DFT-r2SCAN run on cobalt silicide (Co4Si) (#87), (121) facet, terminated by Co4Si over Co4Si finished: outward shift δz of outer Co atoms with respect to mid-slab = -0.07 Å, outward shift δz of outer Si atoms with respect to mid-slab = 0.04 Å
r2SCAN shifted to the HSE06 gap run on lithium erbium scandium selenide (Li3Er2ScSe6) (#12) (remark: 4f levels left out) finished: calculated onset–gap separation (E_onset − E_gap) = 0.90 eV, threshold energy for direct absorption of 10 per micrometer = 3.34 eV, direct optical absorption coefficient α at λ = 589 nm = 0.00 per μm, photovoltaic efficiency limit of a 0.5 μm film from direct optical transitions = 2.1 %
DFT-r2SCAN run on AuSbO4 (C2/c) finished: E above hull = 88 meV/atom, cohesive energy = 3.69 eV atom⁻¹, density ρ = 6.39 g/cm³, formation energy with SOC = -0.805 eV atom⁻¹
DFT-r2SCAN run on Ga2GeO5 (#58) finished: gallium 4s occupation number per atom = 0.5, occupied Ga 4s band centre relative to the VBM = -5.79 eV, gallium 4p occupation number per atom = 0.7, occupied Ga 4p band centre relative to the VBM = -3.53 eV, germanium 4s occupation number per atom = 0.6, occupied Ge 4s band centre relative to the VBM = -7.27 eV